Calculated properties

- NiSc in #221: PBEsol cell volume V 30.43 Å³, number of formula units Z 1
- NiAg3Al in Cm: r²SCAN unit cell volume (Z = 2) 155.3 Å³, volume per atom 15.53 Å³
- Pa₂AsS in #123: r²SCAN volume of the conventional unit cell 90.84 Å³, number of atoms in the cell 4
- Sn₂Ni₄Ca in #140: r²SCAN unit-cell volume (28 atoms) 455.0 Å³
- Hg3Te2Cl2 in I213: SevenNet-l3i5 (machine-learned potential) volume of the unit cell 909.6 Å³, number of atoms in the cell 28
- TiSc₂N₃ in #139: r²SCAN cell volume V 128.5 Å³, number of atoms in the cell 12
- WVO₅ in #15: PBEsol cell volume 405.2 Å³, number of atoms in the cell 28
- F in R-3m: rVV10 conventional cell volume (hexagonal axes) 79.81 Å³, number of atoms in the cell 6
- VGe₂ in #139: r²SCAN conventional cell volume 86.85 Å³, number of atoms in the cell 6
- MoScF₆ in #127: PBE volume of the unit cell (16 atoms) 269.6 Å³
- ZnSiO₃ ilmenite: r²SCAN volume of the unit cell (hexagonal axes) 268.9 Å³, number of atoms in the cell 30
- TaPtSe₄ in #12: rev-vdW-DF2 volume of the conventional unit cell 270.2 Å³, number of formula units Z 2, volume per atom 22.52 Å³
- YbPt5 in P6/mmm: r²SCAN unit cell volume 107.5 Å³, number of atoms in the cell 6, volume per atom 17.92 Å³
- Al₁₉Co₆ in #12: r²SCAN volume of the conventional unit cell (100 atoms) 1417 Å³, volume per atom 14.17 Å³
- A15 AlNb₃: HSE06 cell volume (Z = 2) 137.8 Å³
- TaNbO5 in Immm: MACE-MPA-0 (machine-learned potential) unit-cell volume (Z = 4) 401.6 Å³
- RhCoMnTa in #119: PBEsol volume of the unit cell (8 atoms) 104.2 Å³
- monoclinic Cu₂SiS₃: PET-MAD-S 1.6 (machine-learned potential) unit cell volume 418.4 Å³, number of atoms in the cell 24, volume per atom 17.43 Å³
- alpha-GaAsO4 in P3121: MACE-MPA-0 (machine-learned potential) unit cell volume (18 atoms) 272.6 Å³
- Sn₂CdPbSe₄ in #10: HISS volume of the conventional unit cell (8 atoms) 211.8 Å³, volume per atom 26.48 Å³
- ZrHfSe₄ in #65: PBE cell volume 321.6 Å³, number of atoms in the cell 12
- GaIn₅PSbAs₄ in #8: PBE unit cell volume 699.0 Å³, number of atoms in the cell 24
- Ba₆AsS₄ in #63: r²SCAN+rVV10 unit cell volume (44 atoms) 1536 Å³
- SbAl₂PAs₂ in #8: PBE+D3 cell volume 305.4 Å³, number of atoms in the cell 12
- Au₄Rb₃CsO₄ in #44: PBEsol unit cell volume 581.5 Å³, number of atoms in the cell 24
- CdZnS2 in I-42d: r²SCAN unit cell volume 356.2 Å³, number of formula units Z 4
- LiMnI3 in R-3: r²SCAN+U unit cell volume (hexagonal axes) 960.6 Å³, number of atoms in the cell 30
- Ta₂WNbGe₈ in #47: PET-OMAD-S (machine-learned potential) unit cell volume (12 atoms) 188.0 Å³
- SrSc2ZrO6 in I-42m: SevenNet-l3i5 (machine-learned potential) cell volume (20 atoms) 255.7 Å³, volume per atom 12.78 Å³
- AuPt₅ in #123: HSE06 unit-cell volume 93.26 Å³, number of atoms in the cell 6, volume per atom 15.54 Å³
- Cu in #225: AM05 volume of the unit cell (4 atoms) 45.24 Å³
- ZrBaN₂ in #129: LDA cell volume (Z = 2) 139.0 Å³, volume per atom 17.38 Å³